Simulation summary

Within Meep, on r2SCAN, BaCu8P4 (space group I4/m) (gap: HSE06) is found to have a mask's difference in best focus between two pitches of 5.9 nm and a contrast of the mask's dense lines of 97.1 %.
Within Meep, on PBEsol, A15 Mo3Ge (gap: HSE06) is found to have a mask's difference in best focus between two pitches of 7.7 nm and a contrast of the mask's dense lines of 92.2 %.